Simulation summary

* Ta$_4$Pt$_4$SiGe$_3$ [Cm]: PBEsol volume of the unit cell (24 atoms) 377.4 Å³
* Ga2SbAs [C2/m]: revPBE volume of the unit cell (16 atoms) 456.3 Å³